Computed values

Calculations on LaZnSi (I41md) with GGA-PBEsol yield a lowest q = 0 optical phonon frequency ν_opt (minus sign if imaginary) of 98.50 cm⁻¹. With GGA-PBEsol, we obtain for AuCsF6 (No. 148) (-1% (10-10) biaxial strain) a lowest q = 0 optical phonon frequency ν_opt (minus sign if imaginary) of 50.74 cm⁻¹, a direction-averaged optical dielectric constant of 2.490 and a directionally averaged long-wavelength refractive index of 1.578. Calculations on Y3Zr (No. 221) with r²SCAN yield a lowest q = 0 optical phonon frequency ν_opt (minus sign if imaginary) of 101.1 cm⁻¹, an electron-phonon coupling constant λ of 0.584 and a 300 K electron mean free path of 2.405 nm. With SevenNet-0 (machine-learned potential), we obtain for AuPt2Zn (No. 25) a lowest q = 0 optical phonon frequency ν_opt (minus sign if imaginary) of 45.56 cm⁻¹. With r²SCAN, we obtain for HgSSeZn (No. 9) (under uniaxial strain of +1.2% in the [010] direction) a lowest q = 0 optical phonon frequency ν_opt (minus sign if imaginary) of 32.51 cm⁻¹. Calculations on Si3Sn (No. 166) (same cell size and shape as GeSi3) with r²SCAN yield a lowest q = 0 optical phonon frequency ν_opt (minus sign if imaginary) of 45.47 cm⁻¹. Calculations on NbO4Sb (No. 36) (+1.6% (001) biaxial strain) with HSE06 yield a lowest q = 0 optical phonon frequency ν_opt (minus sign if imaginary) of 58.53 cm⁻¹. Calculations on O12WY6 (No. 148) ([0001] axis strained by +2.4%, remaining dimensions unchanged) with PET-MAD-S 1.6 (machine-learned potential) yield a lowest q = 0 optical phonon frequency ν_opt (minus sign if imaginary) of 108.2 cm⁻¹. Calculations on BiBrSe (No. 11) with rVV10 yield a lowest q = 0 optical phonon frequency ν_opt (minus sign if imaginary) of 27.06 cm⁻¹. Calculations on AlIrY (No. 189) with SevenNet-l3i5 (machine-learned potential) yield a lowest q = 0 optical phonon frequency ν_opt (minus sign if imaginary) of 65.32 cm⁻¹. Calculations on LuRbTe2 (No. 166) with r²SCAN yield a lowest q = 0 optical phonon frequency ν_opt (minus sign if imaginary) of 63.26 cm⁻¹, a direction-averaged optical dielectric constant of 5.815, a directionally averaged long-wavelength refractive index of 2.411 and a birefringence n∥ − n⊥ relative to the optic axis of -0.354. With r²SCAN, we obtain for OSb2Sr4 (No. 107) (-1.2% (001) biaxial strain) a lowest q = 0 optical phonon frequency ν_opt (minus sign if imaginary) of 69.35 cm⁻¹, a direction-averaged optical dielectric constant of 7.183 and a directionally averaged long-wavelength refractive index of 2.680. Calculations on HfSSe (No. 156) (-2% (0001) biaxial strain) with r²SCAN+D3(BJ) yield a lowest q = 0 optical phonon frequency ν_opt (minus sign if imaginary) of 14.96 cm⁻¹. Calculations on CuV2O6 (P-1) with HSE06 yield a lowest q = 0 optical phonon frequency ν_opt (minus sign if imaginary) of 95.62 cm⁻¹. With rigid-ion Morse (force field), we obtain for rutile O2Sn (under uniaxial strain of -1% in the [001] direction) a lowest q = 0 optical phonon frequency ν_opt (minus sign if imaginary) of 170.6 cm⁻¹. With GGA-PBEsol, we obtain for AlLi2Se4Tl (No. 82) a lowest q = 0 optical phonon frequency ν_opt (minus sign if imaginary) of 54.12 cm⁻¹, a direction-averaged optical dielectric constant of 6.634 and a directionally averaged long-wavelength refractive index of 2.576.